Calculated properties

formula & symmetry & theory & result \\
\hline
B2 YMg & - & DFT-PBE & unit cell volume (Z = 1) 56.22 Å³ \\
half-Heusler TiPdGe & - & DFT (LDA) & unit cell volume (12 atoms) 198.3 Å³ \\
Mn5FeBi6 & R-3 & DFT (r2SCAN) & unit cell volume (hexagonal axes) 856.4 Å³; number of formula units Z 3; volume per atom 23.79 Å³ \\
K3P & P63/mmc & DFT (r2SCAN) & unit cell volume (8 atoms) 280.1 Å³ \\
Ca2IrGaN & P4/mmm & MACE-MPA-0 (machine-learned potential) & unit cell volume (5 atoms) 97.92 Å³ \\
Y6NiRh5 & Cmmm & DFT (r2SCAN) & unit cell volume (Z = 2) 475.7 Å³ \\
Zr2Pd & Fmmm & DFT (r2SCAN) & unit cell volume (Z = 4) 240.3 Å³; volume per atom 20.02 Å³ \\
Cr2VO4 & Fd-3m & PW91 & unit cell volume 606.0 Å³; number of atoms in the cell 56 \\
Ti3Hf2C2N3 & Imm2 & DFT-PBE & unit cell volume (20 atoms) 216.0 Å³ \\
CdZn3Se3Te & Ima2 & DFT-PBEsol & unit cell volume 805.2 Å³; number of formula units Z 4; volume per atom 25.16 Å³ \\
HfAgZn2 & Fm-3m & DFT (r2SCAN) & unit cell volume (16 atoms) 261.2 Å³ \\
Zr2ScRu3 & Immm & DFT (r2SCAN) & unit cell volume (Z = 2) 208.6 Å³; volume per atom 17.38 Å³ \\
ZrSiP2 & Pm & BEEF-vdW & unit cell volume (Z = 1) 67.83 Å³ \\
NiCuAl2Si2 & R-3m & DFT (r2SCAN) & unit cell volume (hexagonal axes) 254.2 Å³; number of formula units Z 3 \\
Sc2YInO6 & Cm & SevenNet-0 (machine-learned potential) & unit cell volume (20 atoms) 269.5 Å³ \\
SrLaAg2Bi2 & P-3m1 & optPBE-vdW & unit cell volume (Z = 1) 179.8 Å³ \\
HfTaC2 & P4/mmm & DFT-PBE & unit cell volume 46.78 Å³; number of atoms in the cell 4 \\
VRe & Pm-3m & DFT (r2SCAN) & unit cell volume (2 atoms) 27.58 Å³ \\
BaVOF4 & Pca21 & r²SCAN+U & unit cell volume (Z = 4) 386.7 Å³; volume per atom 13.81 Å³ \\
AgHg2AlSe3S & Cm & DFT (r2SCAN) & unit cell volume (16 atoms) 417.2 Å³; volume per atom 26.07 Å³ \\
Sc6MoO12 & R-3 & PET-OMAD-S (machine-learned potential) & unit cell volume (hexagonal axes, 57 atoms) 635.8 Å³; volume per atom 11.15 Å³ \\
Prussian blue analogue CdPd(CN)6 & - & DFT (r2SCAN) & unit cell volume (Z = 4) 1319 Å³ \\
PbCdS2 & P-6m2 & DFT (LDA) & unit cell volume 231.7 Å³; number of formula units Z 2 \\
wurtzite MgSe & - & DFT-PBEsol & unit cell volume (Z = 2) 104.6 Å³ \\